CoPt2 (Immm, #71) by r2SCAN => conventional cell volume (Z = 2) 84.53 Å³
cubic PrH2 by revTPSS => conventional cell volume (Z = 4) 169.3 Å³
TiNiP2S6 (C2) by vdW-DF-cx => conventional cell volume (20 atoms) 379.2 Å³
MnAl4O8 (P21/c, #14) by HSE06 => conventional cell volume (52 atoms) 445.6 Å³